[r2SCAN+rVV10] MnSc2HfSe6 (space group R3): cell volume V (hexagonal axes, Z = 3) = 709.5 Å³, volume per atom = 23.65 Å³
[PET-OMat-S (machine-learned potential)] Zn₄SSeTe₂ (space group P4̄2m): cell volume V = 204.8 Å³, number of formula units Z = 1
[hybrid DFT (HSE06)] BaSI (space group C2/m): cell volume V (Z = 4) = 449.5 Å³
[DFT-PBEsol] Zn₂Cd₂S₃Te (space group R3m): cell volume V (hexagonal axes, 24 atoms) = 572.9 Å³, volume per atom = 23.87 Å³
[r2SCAN-L] AgPdZn₃ (space group C2/c): cell volume V = 301.2 Å³, number of formula units Z = 4
[optB88-vdW] AuNb (space group P4/mmm): cell volume V = 35.39 Å³, number of formula units Z = 1, volume per atom = 17.69 Å³
[DFT-PBEsol] AgMo₅ (space group C2/m): cell volume V = 186.4 Å³, number of atoms in the cell = 12
[PBE0] MgHfO3 (space group R3c): cell volume V (hexagonal axes) = 341.1 Å³, number of formula units Z = 6, volume per atom = 11.37 Å³
[SevenNet-l3i5 (machine-learned potential)] Ni₃Sr₂ (space group P3̄m1): cell volume V = 124.6 Å³, number of formula units Z = 1
[MACE-MPA-0 (machine-learned potential)] AlInO₃ (space group R3m): cell volume V (hexagonal axes) = 168.4 Å³, number of atoms in the cell = 15
[DFT (LDA)] MgHfZn4 (space group P6/mmm): cell volume V = 94.08 Å³, number of atoms in the cell = 6
[PBE+D3] LaCuSb2 (space group P4/nmm): cell volume V = 198.5 Å³, number of atoms in the cell = 8
[MS2] HfCs₂F₆ (space group P3̄m1): cell volume V = 178.0 Å³, number of atoms in the cell = 9
[hybrid DFT (HSE06)] K₃B₂As₃ (space group Cmcm): cell volume V = 906.2 Å³, number of formula units Z = 4
[optB86b-vdW] PdY₄Br₅ (space group C2/m): cell volume V = 581.6 Å³, number of atoms in the cell = 20
[DFT-PBEsol] PdCo₂ (space group I4/mcm): cell volume V (Z = 4) = 158.7 Å³